compound	space group	method	remark	result
rhombohedral Ca2Rh3Cu	R-3m	r2SCAN	-	unit-cell volume (hexagonal axes, Z = 3) 311.4 Å³
tetragonal Ga7As5Sb2	I-4m2	PET-OMat-S (machine-learned potential)	-	unit cell volume 715.2 Å³; number of atoms in the cell 28
rhombohedral GeSiC3	R-3m	rVV10	-	cell volume (hexagonal axes) 319.3 Å³; number of formula units Z 6; volume per atom 10.64 Å³
Al4NSb3	I-42m	MACE-MPA-0 (machine-learned potential)	-	unit-cell volume (16 atoms) 374.2 Å³
trigonal Ga5AlN6	P31m	PET-OMat-S (machine-learned potential)	-	cell volume V (Z = 1) 138.7 Å³
tetragonal Co2Pt2Cu3	I4mm	PET-OMat-S (machine-learned potential)	-	volume of the unit cell 179.1 Å³; number of atoms in the cell 14
orthorhombic NaLiGa4	Immm	r2SCAN+rVV10	-	volume of the conventional unit cell 219.8 Å³; number of formula units Z 2; volume per atom 18.32 Å³
orthorhombic Cs2CdBr	Cmcm	PET-MAD-S 1.6 (machine-learned potential)	-	volume of the conventional unit cell 823.2 Å³; number of formula units Z 4
cubic K2TaRuO6	Fm-3m	PBEsol	not the ground state; doubtful	cell volume (Z = 4) 483.0 Å³; volume per atom 12.07 Å³
tetragonal IrPd	P4/mmm	PET-OMAD-S (machine-learned potential)	-	unit cell volume 28.39 Å³; number of atoms in the cell 2
delafossite CuAlO2	R-3m	PBE	-	cell volume (hexagonal axes, Z = 3) 123.6 Å³
monoclinic Co2FeTiS4	Cm	r2SCAN	-	unit-cell volume (16 atoms) 313.1 Å³; volume per atom 19.57 Å³
monoclinic Ge5SnN8	Pm	PBE	-	conventional cell volume 188.9 Å³; number of atoms in the cell 14
triclinic Ca4Mn2Fe7O17	P1	PBE+U	-	volume of the unit cell 367.2 Å³; number of atoms in the cell 30; volume per atom 12.24 Å³
Mo4SSe3Te4	Cm	rev-vdW-DF2	-	unit cell volume 544.2 Å³; number of formula units Z 2
rhombohedral Mn2Pd4InBi	R-3m	MACE-MPA-0 (machine-learned potential)	-	conventional cell volume (hexagonal axes, 24 atoms) 417.6 Å³